First-principles data

crystal & symmetry & functional & remark & result \\
\hline
Zr4Ir7Ga6 & Im-3m & r2SCAN & - & cell volume 547.1 Å³; number of atoms in the cell 34 \\
AlB2-type MgB$_{2}$ & P6/mmm & LDA & - & volume of the unit cell 27.57 Å³; number of formula units Z 1; volume per atom 9.190 Å³ \\
orthorhombic Ag$_{4}$Bi$_{2}$O$_{5}$ & Pnna & r2SCAN & - & volume of the unit cell 727.8 Å³; number of atoms in the cell 44; volume per atom 16.54 Å³ \\
rhombohedral HgZnSeTe & R3m & B3LYP+SOC & - & unit-cell volume (hexagonal axes) 736.0 Å³; number of formula units Z 6 \\
orthorhombic BaPbO$_{3}$ & - & LDA & - & unit cell volume 303.5 Å³; number of atoms in the cell 20 \\
orthorhombic CaMoO$_{3}$ & - & r²SCAN+rVV10 & - & cell volume (20 atoms) 234.8 Å³ \\
tetragonal CaNiSn$_{3}$ & I4mm & r2SCAN & - & unit cell volume (Z = 2) 237.1 Å³ \\
cubic NiO & Fm$\bar{3}$m & rigid-ion Morse (force field) & not the ground state & conventional cell volume 73.54 Å³; number of atoms in the cell 8; volume per atom 9.192 Å³ \\
orthorhombic Y$_{3}$IrSe$_{2}$ & Fddd & r2SCAN & - & unit cell volume (Z = 16) 2349 Å³ \\
trigonal Sn$_{2}$PbS$_{3}$ & P$\bar{3}$m1 & PBE & - & unit cell volume 154.4 Å³; number of formula units Z 1; volume per atom 25.74 Å³ \\
orthorhombic HfO$_{2}$ & Pmn2$_{1}$ & r2SCAN & - & volume of the unit cell (6 atoms) 66.90 Å³ \\
cubic Ti & Fm$\bar{3}$m & r2SCAN & - & volume of the conventional unit cell (4 atoms) 69.38 Å³; volume per atom 17.35 Å³ \\
tetragonal Mg$_{4}$Ir$_{3}$Cu & I4/mmm & r2SCAN & - & cell volume 236.3 Å³; number of atoms in the cell 16; volume per atom 14.77 Å³ \\
monoclinic Sm$_{3}$O$_{3}$(AsO$_{4}$) & P2$_{1}$/c & r2SCAN & - & cell volume V 633.2 Å³; number of formula units Z 4 \\
Zr2SiSb3 & P-4m2 & r2SCAN & - & volume of the conventional unit cell (6 atoms) 133.1 Å³ \\
triclinic ZnCdMnNbO$_{6}$ & P1 & MACE-MPA-0 (machine-learned potential) & - & unit cell volume 119.5 Å³; number of atoms in the cell 10 \\